First-principles data

Crystal; Symmetry; Theory; Remark; Result
SrPO3F; P21/c; r2SCAN meta-GGA; -; "volume of the conventional unit cell (Z = 4) 327.0 Å³; volume per atom 13.62 Å³"
spinel MnIn2O4; -; r2SCAN meta-GGA; -; volume of the conventional unit cell (56 atoms) 736.6 Å³
NbMoTe4; #31; r²SCAN+D4; -; volume of the conventional unit cell (12 atoms) 315.1 Å³
Ba2PbMoO6; #123; MACE-MPA-0 (machine-learned potential); -; "volume of the conventional unit cell 159.9 Å³; number of atoms in the cell 10"
K4Cu2AsSb; Amm2; HSE06 hybrid DFT; -; "volume of the conventional unit cell (16 atoms) 494.0 Å³; volume per atom 30.88 Å³"
C6H10Cl4N4Pd; #2; HSE06+D3; -; volume of the conventional unit cell (Z = 1) 320.1 Å³
Lu5Ge3O; I4/mcm; r2SCAN meta-GGA; -; volume of the conventional unit cell (Z = 4) 753.5 Å³
Sr2Mg7As6; #164; r²SCAN+rVV10; -; "volume of the conventional unit cell 352.5 Å³; number of atoms in the cell 15"
Mg3Au2Ag; P4/mmm; SevenNet-l3i5 (machine-learned potential); -; "volume of the conventional unit cell 109.5 Å³; number of formula units Z 1; volume per atom 18.24 Å³"
Zr3P4; #220; DFT-LDA; -; volume of the conventional unit cell (28 atoms) 467.2 Å³
PuCr2B6; #71; r2SCAN meta-GGA; -; "volume of the conventional unit cell 163.1 Å³; number of atoms in the cell 18"
α-bismuth triborate; -; r2SCAN meta-GGA; -; "volume of the conventional unit cell 227.0 Å³; number of formula units Z 2; volume per atom 11.35 Å³"
pyrochlore yttrium iridate; -; r2SCAN meta-GGA; -; volume of the conventional unit cell (Z = 8) 1051 Å³
Ta3Pt4Cu; #47; HISS; -; "volume of the conventional unit cell 123.2 Å³; number of atoms in the cell 8; volume per atom 15.40 Å³"
Cs2NiF5; #123; HISS; -; volume of the conventional unit cell (8 atoms) 168.3 Å³
rutile titanium dioxide; -; r2SCAN meta-GGA; -; "volume of the conventional unit cell (6 atoms) 62.40 Å³; volume per atom 10.40 Å³"
Ca4ZnSe5; #166; DFT-LDA; -; "volume of the conventional unit cell (hexagonal axes, Z = 3) 695.1 Å³; volume per atom 23.17 Å³"
ZrMn3Pd12; P4/mmm; r2SCAN meta-GGA; -; "volume of the conventional unit cell 242.6 Å³; number of formula units Z 1"
Li2ZnGeSe4; #82; r²SCAN+rVV10; -; "volume of the conventional unit cell 367.4 Å³; number of atoms in the cell 16"
PbSn3O4; #38; PET-OMat-S+D3(BJ) (machine-learned potential); -; volume of the conventional unit cell (16 atoms) 283.8 Å³
ScIrCoGa; F-43m; vdW-DF3-opt1; -; "volume of the conventional unit cell 223.2 Å³; number of formula units Z 4"
Y2Fe17C; #12; DFT (PBE); -; "volume of the conventional unit cell (40 atoms) 520.8 Å³; volume per atom 13.02 Å³"
copper molybdate-III; -; PET-OMat-S (machine-learned potential); not the ground state; volume of the conventional unit cell (Z = 2) 141.3 Å³
UAgAl; P63/mmc; r2SCAN meta-GGA; -; volume of the conventional unit cell (6 atoms) 119.9 Å³
VCrAs2; #26; DFT-LDA; -; volume of the conventional unit cell (8 atoms) 110.6 Å³
Ag24Si7BO32; #146; r2SCAN meta-GGA; -; "volume of the conventional unit cell (hexagonal axes) 2473 Å³; number of atoms in the cell 192"
C3HClTe3; P21/c; r²SCAN+D3(BJ); -; "volume of the conventional unit cell (32 atoms) 735.5 Å³; volume per atom 22.98 Å³"
InAg2Sb; R-3m; WC; -; volume of the conventional unit cell (hexagonal axes, Z = 3) 258.3 Å³
SnSe7; #2; r²SCAN+rVV10; -; "volume of the conventional unit cell (Z = 2) 436.5 Å³; volume per atom 27.28 Å³"
Zn6AlSb; #166; PET-OMAD-S (machine-learned potential); -; "volume of the conventional unit cell (hexagonal axes) 409.8 Å³; number of formula units Z 3"
Mg2CdZnO4; #38; DFT-LDA; -; "volume of the conventional unit cell 199.5 Å³; number of formula units Z 2"
GeB2O3F2; Cm; r²SCAN+rVV10; -; "volume of the conventional unit cell 152.7 Å³; number of atoms in the cell 16"